Calculated properties

MACE-MPA-0 (machine-learned potential) gives SnSi4O9 [C2] a volume of the unit cell (Z = 2) of 321.4 Å³.
r2SCAN gives LiMgNbRu [F-43m] a unit cell volume of 245.9 Å³ and a number of formula units Z of 4.
r2SCAN gives ZrSi [Cmmm] a unit cell volume (Z = 2) of 73.14 Å³.
WC predicts that awaruite (Ni₃Fe) has a unit cell volume (Z = 1) of 42.92 Å³.